Calculated properties

| formula | symmetry | method | result |
|---|---|---|---|
| BaLaH5 | I41md, tetragonal | r2SCAN | volume of the conventional unit cell 405.4 Å³; number of atoms in the cell 28; volume per atom 14.48 Å³ |
| NaV4O8 | P41, tetragonal | r2SCAN+U | volume of the conventional unit cell (52 atoms) 581.4 Å³ |
| LuScTa2Se8 | Cm, monoclinic | PBE | volume of the conventional unit cell 663.2 Å³; number of formula units Z 2 |
| IrNi2 | I4/mmm, tetragonal | r2SCAN | volume of the conventional unit cell 70.85 Å³; number of atoms in the cell 6; volume per atom 11.81 Å³ |